DFT results

compound	symmetry	system	functional	remark	result
Ir(001) on HfO2(−111) (baddeleyite structure)	-	-	r2SCAN+rVV10	this method failed a lab check: a work of adhesion's change between two substrates	work of separation W_sep 1.58 J/m2; effective work of adhesion min(W_sep, 2γ_metal) 1.58 J/m2; wetting angle θ 124 °
CuAlC₄N₄	P4̄3m, no. 215	-	PBEsol	-	enthalpy of formation 0.27 eV atom⁻¹
C₈H₁₂Br₄Se	P1̄, no. 2	-	r2SCAN+rVV10	-	CBM effective mass 2.30 m_0
ScVRh2Sb2	Pmn21	-	r2SCAN+SOC	-	r²SCAN bandgap including SOC 0.35 eV
cubic ZrOS(110)/spinel Mg₂GeO₄(110) interface	-	-	r2SCAN+rVV10 with HSE06 band edges	-	valence band offset E_v(ZrOS) − E_v(Mg₂GeO₄) 2.03 eV; conduction band offset E_c(ZrOS) − E_c(Mg₂GeO₄) 0.26 eV
C₄H₄BrN₂NaO₃	C2/c, no. 15	V_N, crystallographic site 8f, atomic coordinates (0.25, 0.49, 0.99)	DD-RSH-CAM	-	donor level (+/0) above E_v 2.66 eV; donor level (+/0) below E_c 4.11 eV; acceptor level (0/−) above E_v 4.78 eV; acceptor level (0/−) below E_c 2.00 eV
Ru4Co9Cu	P3m1	-	PET-OMat-S (machine-learned potential)	-	elastic modulus C44 91.18 GPa; Voigt-Reuss-Hill Poisson ratio ν_VRH 0.272
Cd₂Br₃F	C2/m, no. 12	T = 300 K	r2SCAN+rVV10	-	cutoff frequency for 50% of the phonon heat transport in 100 nm grains 40 1/cm; cutoff frequency for 90% of the phonon heat transport in 100 nm grains 86 1/cm
Cs₂Zn₂O₃	C2/m, no. 12	-	r2SCAN	-	mean Cs Bader volume 31.0 Å^3; mean Zn Bader volume 11.1 Å^3; mean O Bader volume 15.4 Å^3
Hf₆InN(112̄0)	R3̄, no. 148	terminated by Hf over Hf and Hf	r2SCAN	-	mean in-plane tensile surface stress 0.8 N/m
KTi₂F₇	Cmmm, no. 65	-	r2SCAN	-	density of states within about 0.4 eV of the Fermi energy 0.259 states/eV per atom; spin polarization around the Fermi energy 99.80 %; largest local magnetic moment (spin contribution) 0.803 μ_B
LaHfZn₂	P4/mmm, no. 123	-	r2SCAN	-	per-atom electron population of the occupied Zn(3d) states 9.9; mean energy of the filled zinc 3d states measured from the Fermi level -7.30 eV
elemental lead	Fm3̄m, no. 225	-	r2SCAN	-	average energy of a set of vacancies 0.42 eV
orthorhombic sodium manganese(III) oxide	-	T = 600 K	r2SCAN+U	-	phonon thermal conductivity along the a axis 11 W/m·K; κ_L,b 3.1 W/m·K; lattice part of the thermal conductivity along c 3.0 W/m·K
SrCuSn₂(110)	Cmcm, no. 63	terminated by Sr over Sn	r2SCAN	-	γ_surf 0.64 J/m2
ordered Mg₀.₅Hg₀.₅O	C2/c, no. 15	-	HSE06	-	enthalpy of formation -1.47 eV atom⁻¹
Rb₃Sc₃HfSe₈	R3̄m, no. 166	-	r2SCAN+rVV10	-	√⟨u²⟩ per Cartesian component for Rb at 298 K 0.136 Å; √⟨u²⟩ per Cartesian component for Sc at 298 K 0.096 Å; √⟨u²⟩ per Cartesian component for Hf at 298 K 0.095 Å; √⟨u²⟩ per Cartesian component for Se at 298 K 0.094 Å
TaPtTe₅	Cmcm, no. 63	-	r2SCAN+rVV10	-	mean Pt Bader volume 20.7 Å^3; mean Ta Bader volume 14.9 Å^3; mean Te Bader volume 32.4 Å^3
NbSbO5	Cc	-	r2SCAN	-	volume 11.8 Å³/atom
BiGa2BO6	C2/c	-	r2SCAN	-	effective hole mass along a direction tilted 13° from the normal to the a–b plane 1.9 m_0; hole effective mass along [010] 2.3 m_0; m_h at 13° to [100] 10 m_0
Y₁₁Ni₄Al₉	Cmmm, no. 65	-	r2SCAN	-	orbital-resolved DOS at E_F for Y 4d (eV⁻¹ per Y atom) 0.57; orbital-resolved DOS at E_F for Ni 3d (eV⁻¹ per Ni atom) 0.25; orbital-resolved DOS at E_F for Al 3p (eV⁻¹ per Al atom) 0.28
MgMnPt2	Pmmm	+1.5% uniaxial strain along [110]	PBEsol+DMFT	-	highest long-lived on-site d-electron moment in the paramagnetic (PM) phase 3.967 μ_B; maximum instantaneous local moment of a d shell 4.058 μ_B
WSiO₄	I4₁md, no. 109	using the RuWO₄ cell parameters	MACE-MPA-0 (machine-learned potential)	-	lowest ω_opt(Γ) (< 0 if imaginary) -322.8 1/cm
hexagonal tungsten silicide	P6₂22, no. 180	uniaxial strain ∥ [11̄00]: +1.6%	r2SCAN	-	mean ε_trans -0.310 %
Ba₂Y(CO₃)₂F₃	Pbcn, no. 60	F_O, defect on 8d at 0.09, 0.48, 0.89, under the growth conditions where it forms most easily	r2SCAN with HSE06 band edges	further charges may be stable	E_form at the VBM (q = +1) -1.38 eV; E_form at the VBM (q = 0) 2.60 eV; E_form at the VBM (q = -1) 6.47 eV
LaPdAuGe₂	-	(100) film, thickness t ≈ 9 Å (ordered-cell indices), Ag substitution at the outermost Au sites	HSE06	-	E_vac − E_F 4.12 eV
LiTaSe₂	P6̄m2, no. 187	-	PBEsol	-	volume 18.2 Å³/atom
La₃Ni₂In₃	C2/m, no. 12	-	r2SCAN	-	shear modulus G 26.2 GPa; E 68.7 GPa; Poisson's ratio (μ) 0.31; D_calc 7.30 g/cc; hydrostatic bulk modulus 59.2 GPa; Ranganathan–Ostoja-Starzewski anisotropy index 1.9
MnGaICl₄	C2/m, no. 12	-	r2SCAN+U+rVV10	-	effective hole mass for density of states calculations 5.8 m_0; effective DOS N_v (T = 300 K) 3.5e+20 cm⁻³; splitting between the top valence band and the next same-spin band 0.11 eV
stannite Cu₂CdSnTe₄(001)/tetragonal Sr₂ZnN₂(001) interface	-	-	r2SCAN+rVV10	-	work of separation W_sep 0.791 J/m2; minimum atom–atom distance between film and substrate 1.85 Å; interfacial dipole shift 2.46 eV
Mg2Al3TiS8	R-3m	-	r2SCAN	-	CBM effective mass 1.60 m_0
C₁₈H₁₅N₃O	P1̄, no. 2	-	r2SCAN+rVV10	-	mean C Bader volume 9.8 Å^3; mean H Bader volume 6.2 Å^3; mean O Bader volume 17.5 Å^3; mean N Bader volume 11.0 Å^3